DFT results

At the r²SCAN level, ScV2Ge [No. 141] shows an average volume per atom of 16 Å³/atom.

At the r2SCAN+rVV10 level, Cs2ZnZrSe4 [No. 70] shows an average volume per atom of 35 Å³/atom.